Computed values

Compound & Symmetry & Functional & Remark & Result \\
\hline
orthorhombic TiTaW₂ & Cmm2, No. 35 & DFT (PBE) & - & volume of the unit cell 134.0 Å³; number of formula units Z 2; volume per atom 16.75 Å³ \\
orthorhombic Nb₂Ru₂CN & Imma, No. 74 & r2SCAN+SOC & - & volume of the unit cell (24 atoms) 290.7 Å³ \\
tetragonal TaAl₃ & P4/mmm, No. 123 & DFT (PBEsol) & - & volume of the unit cell (Z = 1) 65.73 Å³; volume per atom 16.43 Å³ \\
monoclinic LiCu₂NiF₇ & C2/c, No. 15 & PBE+U & - & volume of the unit cell (44 atoms) 540.8 Å³ \\
gamma-Ga & Cmcm & r2SCAN meta-GGA & - & volume of the unit cell (40 atoms) 729.6 Å³ \\
monoclinic ZrV₂O₅ & Cc, No. 9 & r2SCAN+U & - & volume of the unit cell 1739 Å³; number of formula units Z 20 \\
MgZn4O5 & P63mc & MACE-MPA-0 (machine-learned potential) & - & volume of the unit cell 247.3 Å³; number of formula units Z 2; volume per atom 12.36 Å³ \\
orthorhombic ZrTiSi₃ & Cmmm, No. 65 & HSE06 hybrid DFT & - & volume of the unit cell (20 atoms) 338.9 Å³ \\
trigonal VTe₂ & P-3m1, No. 164 & r2SCAN+rVV10 & - & volume of the unit cell (Z = 1) 77.31 Å³ \\
orthorhombic GaTeI & Pnnm, No. 58 & r2SCAN meta-GGA & - & volume of the unit cell 453.0 Å³; number of atoms in the cell 12; volume per atom 37.75 Å³ \\
Cu2ZnGeS4 & Ama2 & HSE06 hybrid DFT & - & volume of the unit cell (32 atoms) 603.4 Å³; volume per atom 18.86 Å³ \\
tetragonal Li₂TaGa & P4mm, No. 99 & r2SCAN meta-GGA & - & volume of the unit cell (Z = 1) 65.52 Å³; volume per atom 16.38 Å³ \\
LaRuZnB2 & I-4m2 & HSE06 hybrid DFT & - & volume of the unit cell (10 atoms) 149.1 Å³ \\
RuSi2 & Fm-3m & r2SCAN+rVV10 & - & volume of the unit cell (Z = 4) 179.1 Å³ \\
rock-salt InN & Fm-3m & optB88-vdW & - & volume of the unit cell 104.0 Å³; number of atoms in the cell 8 \\
tetragonal Zr₃ScAu₄ & I4mm, No. 107 & MACE-MPA-0 (machine-learned potential) & - & volume of the unit cell (16 atoms) 319.2 Å³; volume per atom 19.95 Å³ \\
orthorhombic Sr₃Pd₂Bi₃ & Cmcm, No. 63 & r2SCAN+rVV10 & - & volume of the unit cell 912.3 Å³; number of formula units Z 4 \\
orthorhombic YScB₄ & Immm, No. 71 & r2SCAN meta-GGA & - & volume of the unit cell 133.8 Å³; number of formula units Z 2; volume per atom 11.15 Å³ \\
BaV2O6 & C222 & HSEsol & - & volume of the unit cell (Z = 6) 827.3 Å³; volume per atom 15.32 Å³ \\
tetragonal Fe₄CoPt₃ & I4/mmm, No. 139 & r2SCAN meta-GGA & - & volume of the unit cell 214.1 Å³; number of atoms in the cell 16 \\
infinite-layer SrCuO₂ & - & MACE-MPA-0 (machine-learned potential) & - & volume of the unit cell 54.36 Å³; number of atoms in the cell 4 \\
monoclinic SrGa₄O₇ & C2/c, No. 15 & MACE-MPA-0+D3(BJ) (machine-learned potential) & - & volume of the unit cell (48 atoms) 695.8 Å³ \\
tetragonal YCu₂Au₄ & I4/mmm, No. 139 & r2SCAN meta-GGA & - & volume of the unit cell 246.0 Å³; number of formula units Z 2 \\
monoclinic HfTiTe₄ & C2/m, No. 12 & optB88-vdW & - & volume of the unit cell 362.3 Å³; number of formula units Z 2; volume per atom 30.19 Å³ \\
ZrNb2ReS8 & P3m1 & GFN1-xTB (tight binding) & doubtful: it relaxed to a cell whose proportions differ from the given one's by over 8% & volume of the unit cell (12 atoms) 215.7 Å³ \\
triclinic W₃O₅ & P-1, No. 2 & r2SCAN meta-GGA & - & volume of the unit cell 401.3 Å³; number of atoms in the cell 32; volume per atom 12.54 Å³ \\
MgNiN & P4/mmm & r2SCAN meta-GGA & - & volume of the unit cell 34.38 Å³; number of formula units Z 1 \\
anti-CdI2-type Ta₂C & - & DFT (PBEsol) & - & volume of the unit cell 40.95 Å³; number of atoms in the cell 3 \\
rhombohedral RbAuF₆ & R-3, No. 148 & SevenNet-0+D3(BJ) (machine-learned potential) & - & volume of the unit cell (hexagonal axes) 399.9 Å³; number of atoms in the cell 24; volume per atom 16.66 Å³ \\
KIrP & P4/nmm & r2SCAN+rVV10 & - & volume of the unit cell (6 atoms) 160.2 Å³ \\
cubic Sr₃GaO & Pm-3m, No. 221 & r2SCAN meta-GGA & - & volume of the unit cell 134.5 Å³; number of atoms in the cell 5 \\
tetragonal Cs₃ZnBr₅ & I4/mcm, No. 140 & r2SCAN meta-GGA & - & volume of the unit cell 1427 Å³; number of atoms in the cell 36 \\